Computed values

Formula  Space group  System  Functional  Remark  Result
FrSnAs  P63mc  (10-10) surface, 3.7 Å film  BEEF-vdW  -  surface IP 3.70 eV
GaInAs2  P3m1, trigonal  -  HSE12s  -  V/N 25.5 Å^3/atom
Li2CaC2O6  R-3, rhombohedral  -  r2SCAN+rVV10  -  conduction-band density-of-states effective mass 2.3 mₑ; effective conduction band density of states (300 K) 8.9e+19 per cm³; energy distance from the lowest conduction band to the next 1.20 eV; hole mass 4.0 mₑ; density-of-states mass md* for holes 13 mₑ; effective DOS Nv (T = 300 K) 1.2e+21 per cm³
(H3O)2ZrF6  C2/c  -  r2SCAN+rVV10 and r2SCAN  -  band center of the strongest IR absorption 2756 cm⁻¹; integrated molar absorption coefficient of the strongest IR band 5854 km/mol; total integrated IR intensity 20791 km/mol; highest longitudinal-optic (LO) polar mode frequency 3122 cm⁻¹
Au2PtLa3  Immm, orthorhombic  -  DFT (r2SCAN)  -  ε2^inter(0.5 eV) 40; ε2^inter(0.75 eV) 35; ε2^inter(1 eV) 38; ε2^inter(1.25 eV) 42; ε2^inter(1.5 eV) 42; ε2^inter(2 eV) 9.7
Pd2AgF5  C2/m, monoclinic  -  DFT (r2SCAN)  -  electron band mass 10.00 mₑ
HfLaF7  P21, monoclinic  -  DFT (r2SCAN)  -  V/N 17.3 Å^3/atom
La3Ni7Ga2  R-3m  -  DFT (r2SCAN)  -  resistivity–mean free path product along the worst axis 30.6 ×10⁻¹⁶ Ω m²
Rb4SeTe  P4/mmm  -  evGW@r2SCAN  -  calculated band gap 4.05 eV
RbTlNiCl6  P312  -  r2SCAN+U+rVV10  -  occupation n_4p per Rb atom 6.0; Rb 4p-band center vs. VBM (occupied states) -8.53 eV; occupation n_6s per Tl atom 1.0; Tl 6s-band center vs. VBM (occupied states) -5.81 eV; occupation n_6p per Tl atom 1.3; occupation n_3d per Ni atom 8.3
Mn3Cu  Pmmn  on the lattice of Ni3Cu  PBEsol+DMFT  -  largest persistent d-electron local moment in the paramagnet 1.060 μ_B; highest instantaneous on-site magnetic moment of the d electrons 2.322 μ_B; quasiparticle mass enhancement 2.170
Zn6BaK4P6  P312, trigonal  -  DFT (r2SCAN)  -  DOS effective mass of electrons mde 1.38 mₑ; density of states effective mass of holes mdh 1.30 mₑ; minimum interband spacing to the next-higher band over near-edge electron states 0.63 eV; effective electron mass mn* in the direction of lowest mass 0.51 mₑ; electron effective mass in the heaviest direction 0.79 mₑ; energy separation between the CBM and the opposite-spin conduction band edge 0.00 eV
V3Ba5O12F apatite  -  Pm(Ba), 4f site at (1/3, 2/3, 0.0)  r2SCAN with HSE06 band edges  further charges may be stable  ZPL energy for hole capture by the 0 charge state 4.75 eV; structural relaxation energy after a defect of charge 0 captures a hole 0.45 eV; mean phonon energy Eph for capture of a hole by the 0 charge state 75 meV; lower limit of the Huang-Rhys parameter for hole capture at q = 0 5.9; Eem (radiative h⁺ capture, initial charge 0) 4.31 eV
rutile HfO2  P42/mnm  interstitial Hf  r2SCAN with HSE06 band edges  further charges may be stable  number of unpaired spins in charge state +4 0.00; number of unpaired spins in charge state +3 1; number of unpaired spins in charge state +2 0.00; number of unpaired spins in charge state +1 1; number of unpaired spins in charge state 0 0.00; number of unpaired spins in charge state -1 1
Cu2LiK3F9  P-3m1, trigonal  -  DFT (r2SCAN)  -  E_hull 14 meV per atom; atomization energy per atom 3.87 eV per atom; density 3.76 g/cm3
Zn2HgTe3  Cc, monoclinic  -  r2SCAN+rVV10 shifted to the HSE06 gap  -  calculated absorption onset relative to the band gap 0.05 eV; lowest photon energy with direct absorption coefficient α_dir ≥ 10 μm⁻¹ 2.52 eV; absorption coefficient at 589 nm from direct transitions 5.3 per μm; ideal solar cell efficiency η (thickness L = 0.5 μm, direct absorption) 30.5 %